Formula  Symmetry  Functional  Result
Mg1 N4 S1 Sm2  P4/nmm  r2SCAN+rVV10  unit cell volume (16 atoms) 273.1 Å³
CaCrN  P42/mmc  r2SCAN meta-GGA  cell volume 98.04 Å³; number of atoms in the cell 6